DFT results

[r2SCAN+U] Ba1 Co2 O7 Si2 (space group C2/c, No. 15): log moment slope with log volume = 0.02, hydrostatic bulk modulus = 62.7 GPa
[r2SCAN+U] 6H-A phase of Ba3NiSb2O9: log moment slope with log volume = -0.01, hydrostatic bulk modulus = 116 GPa